PBE run on monoclinic Ta2Ni5 [C2/m] finished: unit cell volume (14 atoms) = 178.5 Å³